formula & symmetry & case & theory & remark & result \\
\hline
CsNdTe2 & R-3m, No. 166 & (10-14)-oriented surface, terminated by Te over CsNd, from the bulk band edges & HSE & 4f levels left out & surface electron affinity (EA) 2.8 eV \\
SrB2S4 & I4/m, No. 87 & - & r²SCAN & - & energy above the ground-state hull 62 meV/atom; E_coh 4.75 eV per atom; density ρ 2.88 g/cm^3 \\
BaYCuTe3 & Cmcm, No. 63 & - & r²SCAN+rVV10 shifted to the HSE06 gap & - & theoretical onset energy in excess of the band gap Eg 0.74 eV; E_onset (direct absorption, α = 10/μm) 2.90 eV; coefficient of direct absorption for 589 nm light 2.5 per μm; theoretical maximum power conversion efficiency of a 0.5 μm thick solar cell from direct absorption 15.6 % \\
Fe2(C2O4)(HPO4)2·2H2O & P-1, No. 2 & - & r²SCAN+U+rVV10 & - & electron density-of-states effective mass 25 mₑ; effective DOS Nc (T = 300 K) 3.2e+21 per cm³; energy offset of the next same-spin conduction band 0.02 eV; hole mass 20 mₑ; in-plane hole effective mass 16 mₑ; valence band DOS mass 20 mₑ \\
Ca3(AsO4)2 & R-3m, No. 166 & - & r²SCAN & - & incompressibility 104 GPa \\
orthorhombic Sb2Se3 & Pnma, No. 62 & Sn substitutional on Sb (Sn_Sb), direct coordinates 0.03 0.25 0.24, Wyckoff symbol 4c & r²SCAN+rVV10 with HSE06 band edges & further charges may be stable; The perfect crystal gains by a distortion that a defect or a carrier set off in another calculation, so it is probably unstable at 0 K, and these numbers are for the undistorted form & ZPL (e⁻ capture at q = 0) 0.56 eV; Franck-Condon shift dFC for capture of an electron by a center of charge 0 0.31 eV; average phonon energy ⟨ħω⟩ for electron trapping at a defect of charge 0 17 meV; lower limit on the Huang–Rhys factor for electron capture by a center of charge 0 18.1; classical energy barrier to non-radiative electron capture by the defect in charge state 0 0.05 eV \\
CrO3 & P21/c, No. 14 & - & r²SCAN+rVV10 & - & constant-volume specific heat capacity at 298 K 0.693 kJ/(kg K) \\
Heusler Pd2MnSb & Fm-3m, No. 225 & - & r²SCAN & - & single-crystal elastic constant C11 134 GPa; single-crystal elastic constant C12 132 GPa; single-crystal elastic constant C44 54.2 GPa \\
Pt5ZnGe & P4/mmm, No. 123 & - & r²SCAN & - & per-atom electron population of the occupied Ge(4p) states 2.9; band center ε_4p − EF of occupied Ge states -4.52 eV \\
KVOF3 & Pnma & at 300 K & r²SCAN+U & - & intragrain lattice thermal conductivity along a for a grain size of 100 nm 0.79 W/m-K; intragranular κ_lat along the b axis (grain size 100 nm) 2.0 W/m-K; κL along c in a single 100 nm grain 0.69 W/m-K \\
Hf2AgZn & P4mm & - & r²SCAN & - & 5d-projected local density of states at the Fermi level per eV per hafnium atom 0.37; 4d-projected local density of states at the Fermi level per eV per silver atom 0.035; 3d-projected local density of states at the Fermi level per eV per zinc atom 0.006 \\
Sr2AuAs & R-3m, No. 166 & - & PBEsol0 & - & theoretical lowest direct band-gap energy E_dir 1.439 eV \\
Hf2ZrNiPd3As4 & Pm, No. 6 & - & r²SCAN & - & heat of formation -0.9 eV per atom \\
VFe5 & P4/mmm & - & r²SCAN & metallic, and in good metals electrons carry most of the heat & B/G 1.91; longitudinal sound velocity 5.89 km s⁻¹; shear sound velocity 3.27 km s⁻¹; average sound velocity 3.65 km s⁻¹; Debye temp. 475 K; minimum phonon thermal conductivity 1.3 W/m-K \\
PdPtAgB & R3m & - & r²SCAN & - & Fermi-level density of states g(EF) in the presence of SOC 0.21 per eV per atom \\
SrMg5Ga2 & Immm, No. 71 & - & r²SCAN & - & spectral width of the indefinite-permittivity range 0.00 eV; mean interband ε″ (800–2500 nm) 25 \\
BaScS2F & P4/mmm, No. 123 & - & r²SCAN & - & one-dimensional rms displacement of Ba atoms at 298 K 0.110 Å; one-dimensional rms displacement of Sc atoms at 298 K 0.076 Å; one-dimensional rms displacement of S atoms at 298 K 0.096 Å; one-dimensional rms displacement of F atoms at 298 K 0.128 Å \\
ScIn3Ti2Zn2N2 & Fmmm, No. 69 & - & r²SCAN & - & heat of formation -0.3 eV per atom \\
C15H14BrNO & P-1, No. 2 & - & HSE & - & theoretical band-gap energy 4.5 eV \\
m-HfO2 & - & Ca substitutional on Hf neighboring a La substitutional on Hf (Ca_Hf–La_Hf) & r²SCAN & the host may rearrange around Ca_Hf–La_Hf(0); the host may rearrange around Ca_Hf(0) & binding energy of the complex (energy released on pairing) for Ca_Hf[0] + La_Hf[0] → (Ca_Hf–La_Hf)[0] 0.87 eV \\
U3Ni3Sn4 & I-43d & - & r²SCAN & - & optical reflectivity R at 450 nm 44 %; optical reflectivity R at 550 nm 46 %; optical reflectivity R at 633 nm 50 %; optical reflectivity R at 650 nm 50 % \\
Sr2Sc2(B2O5)(BO3)2 & P-1, No. 2 & interstitial O (O_i), under the most favorable growth conditions for the defect & r²SCAN with HSE06 band edges & further charges may be stable & E_form (EF at midgap) 0.63 eV \\
Na2LaBiSe4 & P2/m & - & r²SCAN+rVV10 & - & cell volume per atom 27 A^3/atom \\
hexagonal Y2Ni7 & - & - & r²SCAN & - & average Y Bader charge 1.62 e; average Ni Bader charge -0.46 e \\
BaSr2Al4O9 & R-3m & - & HSE & - & theoretical lowest direct band-gap energy E_dir 5.231 eV \\
Ag2ClF2 & Fddd & - & r²SCAN & - & energy above the ground-state hull 10 meV/atom; E_coh 2.80 eV per atom; density ρ 5.70 g/cm^3 \\
Co2Al9 & P21/c & - & r²SCAN & - & cell volume per atom 15 A^3/atom \\
CaMnSn & P4/nmm & - & optPBE-vdW & - & largest local magnetic moment (spin contribution) 3.575 μ_B \\
amorphous Hf25.3Ti8O66.7 & - & - & r²SCAN+rVV10 & a learned potential made the glass; this method failed its lab check; its conductivities tend to be low & Allen–Feldman thermal conductivity κAF at room temperature 0.855 W/m-K; thermal diffusivity α at room temperature 0.332 mm²/s \\
WFe3 & Immm, No. 71 & - & r²SCAN & - & mean interband ε″ (800–2500 nm) 36 \\
P-3m1 SnSe2(0001) on Fddd BaAu2P4(011) & - & - & r²SCAN+rVV10 & - & work of separation 0.61 J m⁻²; shortest distance across the interface 2.31 Å; interface dipole Δ 0.38 eV \\
MgRh2Zn2Ga2 & R-3m, No. 166 & - & r²SCAN & - & principal EFG component Vzz at the Mg site 0.67 ×10²¹ V/m²; EFG asymmetry parameter η at the Mg site 0.00; magnitude of the Mg quadrupole coupling constant 3.23 MHz; highest Mg NQR frequency 0.968 MHz; principal EFG component Vzz at the Rh site 1.08 ×10²¹ V/m²; EFG asymmetry parameter η at the Rh site 0.01 \\